First-principles data

* Ti7Mn2 in C2/m: DFT-r2SCAN unit cell volume (Z = 2) 278.0 Å³, volume per atom 15.45 Å³
* Lu2Pt in Pnma, No. 62: DFT-PBEsol unit cell volume 269.6 Å³, number of atoms in the cell 12
* LaSeCl in P-62m, No. 189: DFT-PBE unit cell volume 229.1 Å³, number of formula units Z 3
* Ca4Nb2S9 in P6_3/m, No. 176: MACE-MPA-0 (machine-learned potential) unit cell volume 744.7 Å³, number of atoms in the cell 30